Computed values

AlNb4Mo5 in P4/mmm | GAM | unit cell volume (Z = 1) 165.7 Å³
RbCuTe in P4/nmm | r2SCAN+rVV10 | volume of the unit cell (6 atoms) 171.3 Å³